[r2SCAN] La2Pt4Al3Ge (space group P-4m2, No. 115): unscreened free-electron (Drude) plasma energy = 4.32 eV, minimum unscreened plasma energy over polarizations = 2.49 eV, energy of the lowest-lying plasmon = 13.68 eV, localized surface plasmon resonance quality factor −ε1/ε2 at 633 nm = 0.43, solar absorptance αs (opaque) = 39 %, visible light transmittance of a 10 nm film = 34 %
[r2SCAN] LiAlB4C4 (space group P6_3mc, No. 186): formation enthalpy = -0.18 eV/atom
[r2SCAN+rVV10] C7H8N2S (space group P2_1/c, No. 14): energy above the convex hull = 159 meV per atom, E_coh per atom = 4.81 eV/atom, density ρ = 1.43 g/cm³
[r2SCAN+rVV10] trigonal SrZn2As2(0001)/InSe(0001) [P6_3/mmc]: work of separation per unit area = 0.48 J/m2, shortest interfacial contact distance = 2.70 Å, interface dipole barrier = 0.15 eV
[r2SCAN + spin-orbit coupling] bronze-phase TiO2, electrons as charge carriers: S (900 K, doping 1e+18 cm⁻³) = -781 μV/K, S (900 K, doping 1e+19 cm⁻³) = -583 μV/K, S (900 K, doping 1e+20 cm⁻³) = -385 μV/K, S (900 K, doping 1e+21 cm⁻³) = -196 μV/K
[r2SCAN+rVV10] Na4BaBr6 (space group Cmcm, No. 63): energy above the convex hull = 20 meV per atom, E_coh per atom = 3.41 eV/atom, density ρ = 3.78 g/cm³
[r2SCAN] SrPd2Sn (space group R-3m): electric field gradient Vzz at Sr = -7.41 ×10²¹ V/m², Sr-site field-gradient asymmetry parameter = 0.00, absolute value of the nuclear quadrupole coupling constant of strontium = 54.6 MHz, highest pure quadrupole resonance frequency of strontium = 9.10 MHz, electric field gradient Vzz at Pd = 9.34 ×10²¹ V/m², Pd-site field-gradient asymmetry parameter = 0.00
[r2SCAN] TaVPdAu (space group P4mm, No. 99): modulus of the V atomic spin moment with SO coupling = 1.54 μ_B
[r2SCAN+rVV10] La2CoC (space group Immm), (001) surface, ending in La over CoC: local magnetic moment of the topmost Co atoms = 0.25 μ_B
[r2SCAN] Ag2MgTeS4 (space group Imma, No. 74): wavelength of the reflectance dip = 610 nm, reflectance at the dip minimum = 47 %
[r2SCAN] C14 HfAl2 (space group P6_3/mmc, No. 194), neutral hafnium vacancy, hafnium chemical potential at its upper limit: unrelaxed defect formation energy = 3.18 eV
[r2SCAN] BaPtIn4 (space group Pmma, No. 51): formation enthalpy = -0.58 eV/atom
[r2SCAN] Mg2Pd2Au (space group C2/m, No. 12): absolute value of the nuclear quadrupole coupling constant of palladium = 33.3 MHz, highest pure quadrupole resonance frequency of palladium = 9.14 MHz
[r2SCAN+rVV10] Ba2C2I (space group P-1, No. 2): C24 = -2.2 GPa, C25 = 2.4 GPa, C26 = 1.2 GPa, C34 = 0.4 GPa, C35 = 0.8 GPa, C36 = 0.8 GPa
[r2SCAN+SOC] Gd2Si2O7 (space group C2/m, No. 12), ε_biax = +0.75% in the (100) plane: maximum local spin moment = 6.732 μ_B, max. abs. orbital moment on a single atom = 0.004 μ_B
[r2SCAN+rVV10 with HSE06 band edges] CsHoZnTe3 (space group Cmcm, No. 63), manganese substitutional on zinc: unpaired electron count at charge 0 = 5, unpaired electron count at charge -1 = 4
[PBEsol] WHfTiS6 (space group P312, No. 149): atomic volume = 18.9 Å³ per atom
[r2SCAN+D3(BJ)] TaMo2Se6 (space group Cm, No. 8), ε_biax = -2.4% in the (001) plane: lattice parameter a = 17.07 Å, lattice constant b = 3.284 Å, lattice parameter c = 6.729 Å, density ρ = 7.774 g/cm³, avg. NN distance rNN = 2.523 Å, minimum distance from Se to its nearest neighbors = 2.501 Å
[r2SCAN+U] MnInGaF6 (space group P312): compression modulus = 38 GPa
[r2SCAN + spin-orbit coupling] ZnGeSe2 (space group P3m1, No. 156), positive charge carriers (holes): (S²σ/τ)_max at T = 300 K = 12 ×10¹⁰ W/(m K² s), (S²σ/τ)_max at T = 600 K = 35 ×10¹⁰ W/(m K² s), (S²σ/τ)_max at T = 900 K = 59 ×10¹⁰ W/(m K² s)
[r2SCAN] Zr6Ni16Al7 (space group Fm-3m), (100) surface, no spin: surface energy γ = 2.33 J/m2
[r2SCAN+U] Ca2ScMoO6 (space group C2/m): formation enthalpy = -3.10 eV/atom
[r2SCAN] NiRhZnSn (space group F-43m, No. 216): perceptual lightness L* = 71, a* = 4, CIE b* = 3, chroma in the CIE L*a*b* colour space = 5
[PBEsol] RbCdSbF6 (space group P312, No. 149): frequency of the lowest Γ-point optical mode (negative values denote imaginary frequencies) = -72.58 1/cm, average electronic part of the relative permittivity = 2.404, n∞ (orientational average) = 1.550, Δn (ne − no) = -0.145
[r2SCAN] TiNb5C5 (space group C2/m), (010) surface, ending in TiNb5C5 over TiNb5C5: outward relaxation of surface Ti atoms relative to the slab center = -0.15 Å, outward relaxation of surface Nb atoms relative to the slab center = -0.13 Å
[r2SCAN] Sc4C2F (space group R-3m): electronic density of states at the Fermi level N(EF) = 0.49 per eV per atom
[r2SCAN] YPd2Ga (space group P6_3/mmc, No. 194), pressure: 9 GPa: lattice parameter a = 4.284 Å, lattice parameter c = 8.759 Å, density ρ = 8.861 g/cm³, avg. NN distance rNN = 2.651 Å, average nearest-neighbor distance at the 6-coordinate Ga site = 2.574 Å
[r2SCAN+rVV10] cubic TiW(111) [bcc (111)]/hexagonal Hf3Al3C5(0001): work of separation per unit area = 3.59 J/m2, shortest interfacial contact distance = 2.27 Å, Φ(TiW) − Φ(Hf3Al3C5) = 1.11 eV
[r2SCAN+rVV10] amorphous Nb59Ti18Ba13Si10 oxide (remark: a learned potential made the glass): vibrational specific heat (harmonic, T = 500 K) = 0.583 J g⁻¹ K⁻¹, vibrational specific heat (harmonic, T = 600 K) = 0.605 J g⁻¹ K⁻¹
[r2SCAN] SrPtRhO6 (space group P312): hole effective mass in the ab plane = 0.73 m_0
[r2SCAN] CoSn-type RhPb (10-11) surface, a half-occupied layer of Rh termination above Pb: work function Φ = 4.30 eV
[r2SCAN+U] BaSr2Fe2O6 (space group I4/mmm, No. 139), 600 K: median mean free path Λ of thermal energy carriers = 8.2 nm, thermal-conductivity-weighted median phonon group velocity = 3.0 km/s, median τ of heat-carrying phonons = 2.5 ps